Ag2TeSeS2 (Cc) was studied in r²SCAN+rVV10, where its hole effective mass at 6° from [10−1] equals 1.3 m₀, its b-axis hole mass m_h,b equals 1.4 m₀ and its hole effective mass at 4° from [101] equals 2.2 m₀.

C10H8N2O8 (P2_1/c) was studied in r²SCAN+rVV10, where its m_h at 3° to [100] equals 4.9 m₀, its b-axis hole mass m_h,b equals 7.7 m₀ and its hole effective mass at 3° from the normal to the ab plane equals 29 m₀.

NbRb2S3 (P-1) was studied in r²SCAN+rVV10, where its m_h at 4° to [100] equals 2.4 m₀, its effective mass of holes at 20° to the ac-plane normal equals 11 m₀ and its hole effective mass at 18° from [1−1−1] equals 27 m₀.

Within DFT-r2SCAN, FeGe4P4 (P1) is found to have a hole effective mass at 18° from [1−11] of 1.2 m₀, a hole effective mass at 12° from [111] of 2.7 m₀ and a hole effective mass at 11° from [10−1] of 3.3 m₀.

Within r²SCAN+rVV10, C9H13Cl2N3O (P-1) is found to have an effective mass of holes at 19° to the bc-plane normal of 1.5 m₀ and a hole effective mass at 13° from [01−1] of 4.5 m₀.

Within DFT-r2SCAN, barium aluminate (BaAl2O4) (Pnma) is found to have an effective mass of holes in the c direction of 3.5 m₀, a m_h* along a of 3.9 m₀ and a b-axis hole mass m_h,b of 7.3 m₀.

C6H4BrCu2N5 (Cc) was studied in r²SCAN+rVV10, where its effective mass of holes in the c direction equals 2.2 m₀, its b-axis hole mass m_h,b equals 9.4 m₀ and its m_h* (⊥ bc plane) equals 38 m₀.

Within r²SCAN+rVV10, C14H14CdN2O5 (P-1) is found to have a hole effective mass at 18° from [111] of 6.0 m₀ and a hole mass m_h at 20° off the b-axis of 7.8 m₀.

Within DFT-r2SCAN, perovskite gadolinium scandate is found to have a b-axis hole mass m_h,b of 1.1 m₀, an effective mass of holes in the c direction of 4.6 m₀ and a m_h* along a of 4.7 m₀.

hexagonal potassium fluorosilicate (P6_3mc) was studied in DFT-r2SCAN, where its hole effective mass m_h* in the (001) plane equals 17 m₀ and its effective mass of holes in the c direction equals 27 m₀.

Bi2N2Se3 (P-1) was studied in r²SCAN+rVV10, where its hole effective mass at 23° from [1−1−1] equals 0.68 m₀, its effective mass of holes at 25° to the bc-plane normal equals 1.2 m₀ and its hole effective mass at 16° from [1−11] equals 2.2 m₀.

MnSrLi2Br6 (R3) was studied in r²SCAN+U+rVV10, where its hole effective mass m_h* in the (001) plane equals 5.5 m₀ and its effective mass of holes in the c direction equals 7.0 m₀.

Within r²SCAN+U, K2RaMnV2O8 (P-3m1) is found to have a hole effective mass m_h* in the (001) plane of 22 m₀.

Within DFT-r2SCAN, CuLaSrS3 (Cmcm) is found to have a m_h* along a of 1.4 m₀, a b-axis hole mass m_h,b of 2.3 m₀ and an effective mass of holes in the c direction of 3.2 m₀.

Within r²SCAN+rVV10, SnRb2Te2Se (P-1) is found to have a m_h at 2° to [100] of 1.4 m₀, a hole effective mass at 10° from the normal to the ab plane of 5.2 m₀ and a m_h* (⊥ ac plane) of 10 m₀.

Within DFT-r2SCAN, RhPTe (P21/c) is found to have a hole effective mass at 11° from [10−1] of 0.20 m₀, a hole effective mass at 11° from [101] of 0.33 m₀ and a b-axis hole mass m_h,b of 0.90 m₀.